First-principles data

spinel N4Zr3, calculated at 300 K by r2SCAN meta-GGA → median free path (heat carriers) 65 nm, median speed (heat carriers) 3.9 km/s, median lifetime (heat carriers) 19 ps
Sr6Sb2AsP (P21/c), at 300 K by r2SCAN+rVV10 → median free path (heat carriers) 2.8 nm, median speed (heat carriers) 1.2 km/s, median lifetime (heat carriers) 2.7 ps
tetragonal B4Li2O7 (I41cd), calculated at 600 K by r2SCAN meta-GGA → median free path (heat carriers) 7.0 nm, median speed (heat carriers) 3.5 km/s, median lifetime (heat carriers) 2.0 ps
tetragonal CaF2 (P42/mnm), calculated at 300 K by r2SCAN meta-GGA → median free path (heat carriers) 7.5 nm, median speed (heat carriers) 3.3 km/s, median lifetime (heat carriers) 2.2 ps
orthorhombic B2Gd2GeO8 (Pbcn), calculated at 300 K by r2SCAN meta-GGA → median free path (heat carriers) 56 nm, median speed (heat carriers) 2.7 km/s, median lifetime (heat carriers) 19 ps
(H3O)2KAlF6 (Pa-3), at 300 K by r2SCAN meta-GGA → median free path (heat carriers) 16 nm, median speed (heat carriers) 2.4 km/s, median lifetime (heat carriers) 5.4 ps
rhombohedral AlCuF6 (R-3), calculated at 300 K by r2SCAN meta-GGA → median free path (heat carriers) 32 nm, median speed (heat carriers) 3.8 km/s, median lifetime (heat carriers) 8.0 ps
SrCaO2 (I41/amd), at 300 K by r2SCAN meta-GGA → median free path (heat carriers) 86 nm, median speed (heat carriers) 3.7 km/s, median lifetime (heat carriers) 15 ps
rhombohedral MgSeTeZn (R3m), calculated at 300 K by r2SCAN+rVV10 → median free path (heat carriers) 100 nm, median speed (heat carriers) 2.0 km/s, median lifetime (heat carriers) 56 ps
monoclinic Ba3Cu2Rb2S10Sb2 (C2/m), calculated at 300 K by r2SCAN+rVV10 → median free path (heat carriers) 13 nm, median speed (heat carriers) 1.8 km/s, median lifetime (heat carriers) 6.9 ps
monoclinic CoMnNd2O6 (P21/c), calculated at 600 K by r2SCAN+U → median free path (heat carriers) 26 nm, median speed (heat carriers) 3.1 km/s, median lifetime (heat carriers) 6.6 ps
tetragonal GaO4Pt (I41md), calculated at 600 K by r2SCAN meta-GGA → median free path (heat carriers) 30 nm, median speed (heat carriers) 3.3 km/s, median lifetime (heat carriers) 7.4 ps
orthorhombic CaMgSi (Pnma), calculated at 600 K by r2SCAN meta-GGA → median free path (heat carriers) 11 nm, median speed (heat carriers) 3.6 km/s, median lifetime (heat carriers) 2.9 ps
monoclinic CrS4Te (P2/m), calculated at 300 K by r2SCAN+rVV10 → median free path (heat carriers) 60 nm, median speed (heat carriers) 3.1 km/s, median lifetime (heat carriers) 17 ps
Co5B16 (Pmma), at 300 K by r2SCAN meta-GGA → median free path (heat carriers) 73 nm, median speed (heat carriers) 5.0 km/s, median lifetime (heat carriers) 14 ps
orthorhombic Al2O6Se (Pnnm), calculated at 600 K by r2SCAN meta-GGA → median free path (heat carriers) 24 nm, median speed (heat carriers) 4.5 km/s, median lifetime (heat carriers) 4.5 ps